Simulation summary

When BaCr2Te4 (No. 11) is calculated with r²SCAN, the volume is 32.8 Å³/atom.
We ran r²SCAN+rVV10 on Al2P4S13 (P-1) and found that its volume is 23.2 Å³/atom.